Simulation summary

Ag4TeSe2S3 (#12) by r²SCAN -> volume of the unit cell 406.8 Å³, number of formula units Z 2
TiMo3S8 (Imm2) by LDA -> volume of the unit cell (Z = 2) 404.9 Å³, volume per atom 16.87 Å³
2H-SnS2 (P-3m1) by PBE+D3 -> volume of the unit cell (3 atoms) 70.07 Å³, volume per atom 23.36 Å³
HfSiC2 (P3m1) by r²SCAN -> volume of the unit cell 104.7 Å³, number of atoms in the cell 8, volume per atom 13.09 Å³
Sc3MnAl3Sn2 (#189) by r²SCAN -> volume of the unit cell 176.6 Å³, number of atoms in the cell 9
Na2LiAlF6 (#225) by r2SCAN+rVV10 -> volume of the unit cell (Z = 4) 414.4 Å³
YCuGa (C2/m) by PBEsol -> volume of the unit cell (Z = 4) 219.6 Å³
In2C3N6 (#12) by MS0 -> volume of the unit cell (22 atoms) 257.1 Å³, volume per atom 11.68 Å³
Al6SbPAs4 (#8) by PBE -> volume of the unit cell (24 atoms) 577.6 Å³
InHBr (#12) by WC -> volume of the unit cell 360.9 Å³, number of atoms in the cell 12
WC-type MoN by HSE06 -> volume of the unit cell (Z = 1) 19.69 Å³
FrBiBr6 (R-3) by r²SCAN -> volume of the unit cell (hexagonal axes) 898.7 Å³, number of formula units Z 3